DFT results

formula; space group; theory; unit cell volume (hexagonal axes, Z = 6) [Å³]
B₆Se; R3̄m, rhombohedral; r2SCAN; 399.0